Computed values

tetragonal RbAu4Ge4 (space group No. 87) was studied in r2SCAN meta-GGA, where its volume of the unit cell (18 atoms) equals 416.7 Å³.